* Rb2Cr2UO10 (P-1): r²SCAN elastic stiffness constant C45 -2.9 GPa, elastic stiffness constant C46 1.4 GPa, elastic stiffness constant C56 -1.1 GPa
* HfNb₃B₄ (Pmm2): r²SCAN elastic stiffness constant C44 212 GPa, elastic stiffness constant C55 192 GPa, elastic stiffness constant C66 245 GPa